Calculated properties

At the G0W0 from r2SCAN level, BiScO₄ in P2/c shows a theoretical QP gap at the G0W0 level of 2.77 eV.